{"compound": "Na₂BrCl", "space_group": "P4/mmm", "method": "TPSS", "energy of mixing from NaCl and NaBr in the Fm-3m structure [meV/atom]": 11.03}